Simulation summary

Calculations on bismuth nickelate (BiNiO3) (R3, No. 146) with r²SCAN+U yield a 50 K vibrational entropy of 9.0 J/(mol K), a 100 K vibrational entropy of 30.0 J/(mol K), a 200 K vibrational entropy of 74.5 J/(mol K), a 298 K vibrational entropy of 112.5 J/(mol K), a 600 K vibrational entropy of 190.5 J/(mol K) and a 1000 K vibrational entropy of 252.0 J/(mol K).

With PBEsol+DMFT, we obtain for MoCo2 (Cmcm, No. 63) (at p = 10 GPa) a Sommerfeld coefficient of 9.711 mJ/(mol K²).

With r²SCAN+U+rVV10, we obtain for Rb3W2Cl9 (P63/mmc, No. 194) a 50 K vibrational entropy of 105 J/(mol K), a 100 K vibrational entropy of 242 J/(mol K), a 200 K vibrational entropy of 437 J/(mol K), a 298 K vibrational entropy of 566 J/(mol K), a 600 K vibrational entropy of 804 J/(mol K) and a 1000 K vibrational entropy of 980 J/(mol K).

Calculations on Sr2Pt3SnGe4 (P-4m2, No. 115) with r²SCAN yield an energy above the convex hull of 46 meV atom⁻¹, a crystal binding energy relative to isolated atoms of 4.65 eV/atom, a D(EF) of 0.37 per eV per atom, a Sommerfeld constant without mass enhancement of 8.6 mJ/(mol K²), a calculated density of 9.37 g cm⁻³ and a formation energy per atom including spin-orbit coupling of -0.697 eV/atom.

With r²SCAN, we obtain for CaPdO3 (Cmcm, No. 63) a lowest optical phonon frequency at Γ (imaginary shown as negative) of 136.2 1/cm, a directionally averaged linear coefficient of thermal expansion (CTE) at 300 K of 7.792 ppm/°C, an average Grüneisen parameter at 300 K of 1.343, a Cp at 300 K of 95.65 J/(mol K) and an absolute entropy at 298.15 K of 84.60 J/(mol K).

With PBEsol+DMFT, we obtain for IrNiSi (F-43m) a Sommerfeld coefficient of 3.357 mJ/(mol K²).

Calculations on YB6 (Pm-3m) with r²SCAN yield an energy above the convex hull of 13 meV atom⁻¹, a crystal binding energy relative to isolated atoms of 6.36 eV/atom, a D(EF) of 0.11 per eV per atom, a Sommerfeld constant without mass enhancement of 1.89 mJ/(mol K²) and a calculated density of 3.73 g cm⁻³. In the lab, it shows a Sommerfeld coefficient of 2.94 mJ/(mol K²) (approximate value) and a density of 3.72 g/cm³ (cubic, theoretical density).

Calculations on Zr3Rh2Cu (P4/mmm) with r²SCAN yield an energy above the convex hull of 63 meV atom⁻¹, a crystal binding energy relative to isolated atoms of 5.89 eV/atom, a D(EF) of 0.76 per eV per atom, a Sommerfeld constant without mass enhancement of 10.74 mJ/(mol K²) and a calculated density of 8.58 g cm⁻³.

Calculations on Rh3B (Cmcm, No. 63) with r²SCAN yield an energy above the convex hull of 21 meV atom⁻¹, a crystal binding energy relative to isolated atoms of 5.84 eV/atom, a D(EF) of 0.96 per eV per atom, a Sommerfeld constant without mass enhancement of 9.04 mJ/(mol K²) and a calculated density of 11.07 g cm⁻³.

With PBEsol+DMFT, we obtain for Zr3Mo3Ge2Si (P-62m, No. 189) a Sommerfeld coefficient of 31.221 mJ/(mol K²).

Calculations on Ba2MnAlTe5 (Cmc21, No. 36) with r²SCAN+rVV10 yield an energy above the convex hull of 74 meV atom⁻¹, a crystal binding energy relative to isolated atoms of 3.87 eV/atom, a D(EF) of 0.22 per eV per atom, a Sommerfeld constant without mass enhancement of 4.59 mJ/(mol K²), a calculated density of 5.37 g cm⁻³ and a formation energy per atom including spin-orbit coupling of -1.179 eV/atom.

With harmonic phonons (r²SCAN, with PBEsol+U's Born charges), we obtain for iron(III) oxide (Fe2O3) (Imm2, No. 44) a band-edge frequency ratio f_upper/f_lower of the first phononic bandgap calculated with r2SCAN (1 if no gap exists) of 1.1, an E_ZPE (r2SCAN) of 66.1 meV atom⁻¹, a S_vib(298 K, r2SCAN) of 105.5 J/(mol K) and a r²SCAN-calculated harmonic lattice heat capacity Cv at 298 K of 95.0 J/(mol K). In experiments on Fe2O3 (hematite, R-3c), the heat capacity is 25 cal/(mol K) (298 K). In experiments on Fe2O3 (α, R-3c), the standard entropy is 87.4 J/(mol K) (298 K).